Calculated properties

TlFeCl6 (No. 148) was studied in PBEsol (remark: doubtful: the gap is so narrow that the bands may be inverted), where its harmonic mean of the directional hole effective masses equals 2.329 m_e.
Within PBEsol, Ce2O3 (P-3m1) (-4.5% biaxial strain in the (11-20) plane, other dimensions held) is found to have a spin polarization near the Fermi level of 82.01 %, a max. atomic spin moment ms of 0.866 Bohr magnetons, a strain energy Es of 62.42 meV atom⁻¹ and a direction-averaged in-plane stress σip (positive for tension) of -16.16 GPa.
Ca2PdNiZn (Imm2) (+3% biaxial strain in the (001) plane) was studied in r2SCAN+rVV10, where its D(E) averaged from about 0.2 eV below to about 0.2 eV above EF equals 0.471 states/eV per atom, its strain energy Es equals 10.75 meV atom⁻¹ and its direction-averaged in-plane stress σip (positive for tension) equals 2.870 GPa.
Within HSE06, In5Al3N4Sb4 (No. 160) is found to have a D(E) averaged from about 0.4 eV below to about 0.4 eV above EF of 0.268 states/eV per atom.
NaTlS2O7 (P-1) was studied in r2SCAN shifted to the HSE06 gap, where its n(0) equals 1.68, its clamped-ion dielectric permittivity ε(∞) equals 2.81, its index of refraction n for 589 nm light equals 1.69, its double refraction at long wavelengths equals 0.005, its birefringence (λ = 589 nm) equals 0.005 and its Abbe coefficient equals 50.
Holes in Hg4BeSe5 (I-4) was studied in HSE06+SOC, where its maximum PF/τ at 300 K with a Seebeck coefficient of at least 100 μV/K in magnitude equals 6.0 ×10¹⁰ W/(m K² s) and its maximum PF/τ at 600 K with a Seebeck coefficient of at least 100 μV/K in magnitude equals 21 ×10¹⁰ W/(m K² s).
Li2TlGaTe4 (No. 82) was studied in r2SCAN, where its static relative permittivity equals 11.6.
The (100) surface of LiY2GaO (P4/mmm) was studied in r2SCAN, where its E_surf equals 1.23 J m-2.
AsTeAt (No. 156) was studied in r2SCAN+SOC, where its Eg (r2SCAN+SOC) equals 0.38 eV.
Within r2SCAN, Nb6VPd (I4/mmm) is found to have a G of 48.1 GPa, a modulus of elasticity of 132 GPa, a negative ratio of transverse to axial strain of 0.37, a mass density of 8.65 g cm⁻³, a bulk modulus of 172 GPa and a universal anisotropy factor AU of 0.08.
Within r2SCAN+rVV10 with HSE06 band edges, C2/c LaNbO4(22-1)/P42/nmc Zn3P2(101) is found to have a valence band offset of LaNbO4 with respect to Zn3P2 of -3.67 eV and a conduction band offset of LaNbO4 with respect to Zn3P2 of 0.42 eV.
Hf3ZrN4 (No. 25) (cell parameters taken from Hf3TiN4) was studied in PBEsol, where its resistivity ρ at 300 K equals 12.2 micro-ohm cm.
An As_Te center in InGeTe3 (No. 162) (growth conditions most conducive to defect formation) was studied in r2SCAN+rVV10 with HSE06 band edges (remark: further charges may be stable), where its charge-state +3 formation energy (EF at the VB maximum) equals 1.07 eV, its charge-state +2 formation energy (EF at the VB maximum) equals 0.79 eV, its charge-state +1 formation energy (EF at the VB maximum) equals 1.07 eV and its charge-state -1 formation energy (EF at the VB maximum) equals 1.37 eV.
MoS2 (No. 187) was studied in r2SCAN+rVV10 shifted to the HSE06 gap, where its computed E_onset − Eg equals 0.56 eV, its direct-transition absorption onset at α = 10 × 10⁴ cm⁻¹ equals 2.20 eV, its α at 589 nm (direct transitions only) equals 2.0 per μm and its ideal solar cell efficiency for a 0.5 μm thick absorber with direct absorption only equals 14.0 %.
Within r2SCAN, LuNiGa2 (Cmcm) is found to have a PDOS(EF) of lutetium 5d orbitals per eV per atom of Lu of 0.49, a PDOS(EF) of lutetium 4f orbitals per eV per atom of Lu of 0.002, a PDOS(EF) of nickel 3d orbitals per eV per atom of Ni of 0.29, a PDOS(EF) of gallium 4s orbitals per eV per atom of Ga of 0.020 and a PDOS(EF) of gallium 4p orbitals per eV per atom of Ga of 0.21.
Within WC, Hf2Pd2Ni2ZnGa (No. 115) (1/1 SL) (remark: doubtful: it includes the strain energy of another functional's geometry) is found to have a formation energy from the elements of -0.58 eV per atom.
Ni2Fe3Cr(PO4)6 (No. 146) was studied in r2SCAN+U, where its depth of the opposite-spin VBM below the overall VBM equals 0.07 eV and its fully spin-polarised energy range at the bottom of the conduction band equals 2.01 eV.
Within HSE06, ScMgRhSn (F-43m) is found to have a computed smallest direct band-gap energy Eg,dir of 1.39 eV, a computed band gap with SOC of 0.53 eV and a computed smallest direct gap including spin–orbit coupling (SOC) of 1.37 eV.
Within r2SCAN, PdAu3Ga3 (No. 12) is found to have an electric field gradient Vzz at Pd of -1.84 ×10²¹ V/m², an abs(CQ) for Pd of 29.4 MHz and a position of the highest-frequency peak in the palladium NQR spectrum of 8.81 MHz.
Mg3Ni (No. 136) was studied in r2SCAN, where its PDOS(EF) of nickel 3d orbitals per eV per atom of Ni equals 0.60.
SrMg30ZnO32 (P4/mmm) was studied in r2SCAN, where its hull distance equals 46 meV atom⁻¹, its cohesive energy Ec equals 5.16 eV per atom and its mass density equals 3.77 g cm⁻³.
Within HSE06, IrPtNi3Al5 (No. 99) ((001)-plane biaxial strain: -1.2%) is found to have a D(E) averaged from about 0.2 eV below to about 0.2 eV above EF of 0.233 states/eV per atom.
Within r2SCAN+rVV10, Cs6TeBr4 (No. 63) is found to have a hull distance of 61 meV atom⁻¹, a cohesive energy Ec of 2.97 eV per atom, a mass density of 3.78 g cm⁻³ and a DFT+SOC formation energy of -1.777 eV per atom.
CaSc2In3 (P4/mmm) was studied in r2SCAN, where its plasma energy equals 3.21 eV, its vF,rms equals 3.65 ×10⁵ m/s, its ρ0λ product equals 21.5 ×10⁻¹⁶ Ω m², its ωp,min equals 2.22 eV, its largest principal value of ωp equals 3.60 eV and its ρλ along the most favorable axis equals 17.7 ×10⁻¹⁶ Ω m².
Within AM05, Ta2Ru3Al (No. 123) is found to have a computed electronic band gap of 0.00 eV.
BaB5O7F3 (No. 36) was studied in r2SCAN, where its Fröhlich coupling constant α for electrons equals 2.79, its polaron binding energy E_pol (electron) equals 204 meV, its electron polaron effective mass equals 1.1 m_e, its hole–LO-phonon Fröhlich coupling αh equals 9.08 and its average LO phonon energy equals 70 meV.
Ru2AlGe (No. 123) was studied in r2SCAN, where its 4d orbital population per Ru atom (occupied states) equals 7.6, its centre of gravity of the occupied Ru 4d states with respect to the Fermi energy equals -2.39 eV, its 3p orbital population per Al atom (occupied states) equals 1.9, its centre of gravity of the occupied Al 3p states with respect to the Fermi energy equals -4.20 eV, its 4s orbital population per Ge atom (occupied states) equals 1.2 and its centre of gravity of the occupied Ge 4s states with respect to the Fermi energy equals -10.03 eV.
Within PBEsol, Fe6Pt5Ni (No. 71) is found to have a lowest ω_opt(Γ) (< 0 if imaginary) of 94.20 cm-1.
Within r2SCAN+rVV10, Ge42Se30As28 glass (remark: a learned potential made the glass) is found to have a ρ of 4.88 g cm⁻³.
Lu4Se5S (No. 2) was studied in HSE06, where its computed electronic band gap equals 1.81 eV.
Mg3Sn3Se2Te4 (No. 12) (+1% [001] uniaxial strain) was studied in HSE06, where its lattice parameter along the a axis equals 18.56 Å, its lattice parameter b equals 4.266 Å, its c-axis lattice parameter equals 8.725 Å, its mass density equals 5.437 g cm⁻³, its average distance from each atom to its closest neighbor equals 2.902 Å and its minimum first-shell coordination distance d_min of Te equals 2.942 Å.
Within r2SCAN, NaEu3(SO4)4 (No. 6) is found to have an electric field gradient Vzz at Na of 0.55 ×10²¹ V/m², a ηQ(Na) of 0.60, an abs(CQ) for Na of 1.38 MHz and a position of the highest-frequency peak in the sodium NQR spectrum of 0.731 MHz.